Computed values

Q: What does GFN1-xTB (tight binding) give for rhombohedral SnGe5C2 (R3m)?
A: The unit-cell volume (hexagonal axes) is 465.4 Å³ and the number of atoms in the cell is 24.

Q: What does PET-MAD-S 1.6 (machine-learned potential) give for V2W3Sn (Cmmm)?
A: The unit-cell volume (12 atoms) is 188.3 Å³ and the volume per atom is 15.69 Å³.